Crystal	Space group	Functional	Remark	Theoretical onset above band gap [eV]	Onset of direct absorption at 10 per μm [eV]	Direct absorption at 589 nm [per μm]	Efficiency of an ideal solar cell 0.5 μm thick by direct absorption [%]
Ca3Pm2UAs6	C2/m	r²SCAN+rVV10 shifted to the HSE06 gap	4f levels left out	0.04	1.55	42	31.5
KAgSe	P63/mmc	r²SCAN+rVV10 shifted to the HSE06 gap	-	0.01	2.21	8.7	32.7